SrBe2H6 (C2/m); r2SCAN meta-GGA; quadrupole coupling size (Be): 0.861 MHz; highest NQR line (Be): 0.480 MHz
Ba2Au6Ga (P-3m1); r2SCAN meta-GGA; quadrupole coupling size (Ga): 2.67 MHz; highest NQR line (Ga): 1.33 MHz
CaRu2PN (Cmcm); r2SCAN meta-GGA; quadrupole coupling size (Ru): 69.6 MHz; highest NQR line (Ru): 18.6 MHz; field gradient Vzz (P): -0.92 ×10²¹ V/m²; field gradient's asymmetry (P): 0.08; field gradient Vzz (N): 1.45 ×10²¹ V/m²; field gradient's asymmetry (N): 0.95
KLa2RuO6 (P2_1/c); r2SCAN meta-GGA; quadrupole coupling size (La): 83.3 MHz; highest NQR line (La): 16.5 MHz; field gradient Vzz (Ru): -3.54 ×10²¹ V/m²; field gradient's asymmetry (Ru): 0.36; quadrupole coupling size (Ru): 39.3 MHz; highest NQR line (Ru): 11.5 MHz
tetragonal GeO2; r2SCAN meta-GGA; quadrupole coupling size (O): 8.07 MHz; highest NQR line (O): 2.42 MHz
Ti2PdIn (P2_1/m); r2SCAN meta-GGA; quadrupole coupling size (In): 156 MHz; highest NQR line (In): 25.6 MHz
Ag2FeGeS4 (I-42m); r2SCAN meta-GGA; quadrupole coupling size (Ge): 5.25 MHz; highest NQR line (Ge): 0.875 MHz; field gradient Vzz (S): 13.1 ×10²¹ V/m²; field gradient's asymmetry (S): 0.33; quadrupole coupling size (S): 22.0 MHz; highest NQR line (S): 11.2 MHz
Hf3Pd2Cu (P4/mmm); r2SCAN meta-GGA; quadrupole coupling size (Cu): 12.5 MHz; highest NQR line (Cu): 6.24 MHz
C12H14Cl2N2Zn (C2/c); r2SCAN+rVV10; quadrupole coupling size (Zn): 6.10 MHz; highest NQR line (Zn): 1.70 MHz; field gradient Vzz (Cl): 10.1 ×10²¹ V/m²; field gradient's asymmetry (Cl): 0.35; quadrupole coupling size (Cl): 20.0 MHz; highest NQR line (Cl): 10.2 MHz
CaCuSb (P63/mmc); r2SCAN meta-GGA; quadrupole coupling size (Cu): 38.5 MHz; highest NQR line (Cu): 19.3 MHz; field gradient Vzz (Sb): -4.97 ×10²¹ V/m²; field gradient's asymmetry (Sb): 0.00; quadrupole coupling size (Sb): 65.2 MHz; highest NQR line (Sb): 19.6 MHz
KNaV2O6 (C2/c); r2SCAN meta-GGA; quadrupole coupling size (Na): 0.893 MHz; highest NQR line (Na): 0.467 MHz; field gradient Vzz (V): -4.19 ×10²¹ V/m²; field gradient's asymmetry (V): 0.58; quadrupole coupling size (V): 5.27 MHz; highest NQR line (V): 1.09 MHz
Ba5Bi2O2 (C2/m); r2SCAN+rVV10; quadrupole coupling size (O): 0.658 MHz; highest NQR line (O): 0.190 MHz
C10H14F3NO3S (P21); r2SCAN+rVV10; quadrupole coupling size (S): 36.2 MHz; highest NQR line (S): 18.8 MHz
LiHfAl6 (P4/mmm); r2SCAN meta-GGA; quadrupole coupling size (Hf): 408 MHz; highest NQR line (Hf): 87.4 MHz
NbPdB (Cmcm); r2SCAN meta-GGA; quadrupole coupling size (Pd): 29.8 MHz; highest NQR line (Pd): 8.24 MHz; field gradient Vzz (B): -0.13 ×10²¹ V/m²; field gradient's asymmetry (B): 0.91; quadrupole coupling size (B): 0.130 MHz; highest NQR line (B): 0.074 MHz
LaCrMnC2 (I-4m2); r2SCAN meta-GGA; quadrupole coupling size (Cr): 12.1 MHz; highest NQR line (Cr): 6.04 MHz; field gradient Vzz (Mn): 5.35 ×10²¹ V/m²; field gradient's asymmetry (Mn): 0.00; quadrupole coupling size (Mn): 42.7 MHz; highest NQR line (Mn): 12.8 MHz
Sr2PtSbN (P4/mmm); r2SCAN+rVV10; quadrupole coupling size (Sb): 433 MHz; highest NQR line (Sb): 130 MHz; field gradient Vzz (N): -2.48 ×10²¹ V/m²; field gradient's asymmetry (N): 0.00; quadrupole coupling size (N): 1.23 MHz; highest NQR line (N): 0.919 MHz
Ta2Ru3Zn (P4/mmm); r2SCAN meta-GGA; quadrupole coupling size (Zn): 5.40 MHz; highest NQR line (Zn): 1.62 MHz
BaAg3Ge (I4mm); r2SCAN meta-GGA; quadrupole coupling size (Ge): 20.9 MHz; highest NQR line (Ge): 3.48 MHz
Ba2YbBiO6 (R-3); r2SCAN meta-GGA; quadrupole coupling size (Bi): 4.84 MHz; highest NQR line (Bi): 0.806 MHz; field gradient Vzz (O): 8.42 ×10²¹ V/m²; field gradient's asymmetry (O): 0.09; quadrupole coupling size (O): 5.21 MHz; highest NQR line (O): 1.56 MHz
Sc2AuZn (Pmmn); r2SCAN meta-GGA; quadrupole coupling size (Zn): 6.69 MHz; highest NQR line (Zn): 1.89 MHz
SrGaNpO6 (P-31c); r2SCAN meta-GGA; quadrupole coupling size (O): 1.80 MHz; highest NQR line (O): 0.486 MHz
CaV2O6 (C2/c); r2SCAN meta-GGA; quadrupole coupling size (V): 4.04 MHz; highest NQR line (V): 0.839 MHz
CsKUSe4 (Cmcm); r2SCAN+rVV10; quadrupole coupling size (K): 0.225 MHz; highest NQR line (K): 0.121 MHz